Simulation summary

Gd3Pd4 [R-3] was studied in DFT-r2SCAN, where its bulk modulus B equals 96 GPa.
Within DFT-r2SCAN, monoclinic Y4Au4SiGe3 [No. 8] (-1.2% (010) biaxial strain) is found to have a near-Fermi-level density of states (DOS, window half-width ≈ 0.4 eV) of 0.389 states/eV per atom, an E_strained − E_unstrained of 2.786 meV atom⁻¹ and an avg. in-plane stress (+ = tension) of -1.848 GPa.
MnGa(001)/Al4C3(0001) was studied in r2SCAN+rVV10, where its smallest cross-interface atomic separation equals 2.18 Å.
monoclinic Cs2AcPuS4 [No. 10] was studied in r2SCAN+rVV10, where its E_hull equals 14 meV atom⁻¹, its cohesive energy E_c equals 4.73 eV/atom, its calculated density equals 5.53 g/cm³ and its energy of formation including the spin-orbit interaction equals -2.047 eV/atom.
Within DFT-r2SCAN, cubic Cr3GaC [No. 221] is found to have a net magnetic moment μ of 1.5 μB per atom.
rhombohedral CsNa2LaBr6 [No. 146] was studied in DD-RSH-CAM, where its calculated minimum direct energy gap equals 7.380 eV.
monoclinic Cs2PbZn2S4 [No. 12] was studied in DFT-r2SCAN, where its electron effective mass m* equals 0.50 m0.
Within DFT-r2SCAN, monoclinic Na2Si3O7 [No. 15] is found to have an E_hull of 62 meV atom⁻¹, a cohesive energy E_c of 5.74 eV/atom and a calculated density of 3.31 g/cm³.
rhombohedral LaCu9Ag2 [No. 166] was studied in DFT-r2SCAN, where its 4d orbital population per Ag atom (occupied states) equals 9.9 and its centroid of the occupied Ag 4d PDOS (E_F = 0) equals -4.79 eV.
monoclinic Ge2H12B2N2 [No. 14] was studied in DFT-HSE06 (remark: doubtful: it includes the strain energy of another functional's geometry), where its formation energy per atom equals -0.1 eV/atom.
Within DFT-r2SCAN, rhombohedral PdPtZn2O4 [No. 166] (SL with (m, n) = (2, 2)) is found to have a near-Fermi-level density of states (DOS, window half-width ≈ 0.4 eV) of 0.596 states/eV per atom.
Within r2SCAN+U, rhombohedral MgMnO2 [No. 166] is found to have a one-dimensional rms displacement of Mg atoms at 0 K of 0.049 Å, a one-dimensional rms displacement of Mn atoms at 0 K of 0.042 Å and a one-dimensional rms displacement of O atoms at 0 K of 0.054 Å.